DFT results

NdFeO3 (neodymium iron oxide) in Pnma by revTPSS → unit cell volume 237.0 Å³, number of formula units Z 4
rock-salt InSe in Fm-3m by r2SCAN → unit cell volume (8 atoms) 201.3 Å³, volume per atom 25.16 Å³
Bi2Mo3O12 in P21/c by HSEsol → unit cell volume 935.0 Å³, number of atoms in the cell 68, volume per atom 13.75 Å³
ZnSiP2 in C2 by HSE06 → unit cell volume 152.3 Å³, number of formula units Z 2, volume per atom 19.04 Å³
Li2NiMn3O8 (lithium nickel manganese oxide) in R3m by PBEsol → unit cell volume (hexagonal axes) 399.0 Å³, number of atoms in the cell 42
Hf2Ni4ZnGa in P-31m by PET-OMat-S (machine-learned potential) → unit cell volume (Z = 3) 345.0 Å³, volume per atom 14.37 Å³
OsFeP2 (osmium iron phosphide) in P2_1/m by PET-OMat-S (machine-learned potential) → unit cell volume 101.3 Å³, number of formula units Z 2
beta-SeCl4 by revPBE+D3 → unit cell volume (80 atoms) 2160 Å³
matlockite-type BaClF in P4/nmm by revPBE → unit cell volume (Z = 2) 150.7 Å³, volume per atom 25.12 Å³
1T-CoTe2 by PBEsol → unit cell volume (3 atoms) 64.55 Å³
LaIn3 intermetallic in R-3m by PBE → unit cell volume (hexagonal axes, Z = 3) 331.0 Å³
YHf2Au7 intermetallic in Pmmn by r2SCAN → unit cell volume 383.2 Å³, number of formula units Z 2, volume per atom 19.16 Å³
La3Y3Ta2O14 (lanthanum yttrium tantalum oxide) in Pm by PBEsol → unit cell volume (Z = 1) 302.6 Å³
CaI2 (calcium iodide) in Pnnm by PET-MAD-S 1.6 (machine-learned potential) → unit cell volume 248.7 Å³, number of formula units Z 2
FeInIrO6 (iron indium iridium oxide) in P-31c by r2SCAN+U → unit cell volume (18 atoms) 201.4 Å³
CaZnF4 (calcium zinc fluoride) in I4_1/a by PBE → unit cell volume 321.4 Å³, number of formula units Z 4
Cs3LiI4 (cesium lithium iodide) in Cmcm by r2SCAN+rVV10 → unit cell volume 1571 Å³, number of formula units Z 4, volume per atom 49.10 Å³
NaPt2S3 (sodium platinum sulfide) in R-3m by HSE06 → unit cell volume (hexagonal axes) 750.7 Å³, number of atoms in the cell 36
VN (vanadium nitride) in I4_1md by GAM → unit cell volume (Z = 4) 68.97 Å³
AuNiSb2 (gold nickel antimonide) in P-3m1 by PET-OMat-S (machine-learned potential) → unit cell volume 83.62 Å³, number of formula units Z 1
GaAl4As5 in R3m by HSE06 → unit cell volume (hexagonal axes) 688.2 Å³, number of formula units Z 3
BaCo2Ge2 (barium cobalt germanide) in I4/mmm by r2SCAN → unit cell volume 202.1 Å³, number of formula units Z 2, volume per atom 20.21 Å³
PbGeO4 in P2_1/c by PBEsol → unit cell volume 128.5 Å³, number of formula units Z 2
Fe4AlGe in C2/m by r2SCAN+rVV10 → unit cell volume (Z = 2) 147.5 Å³, volume per atom 12.29 Å³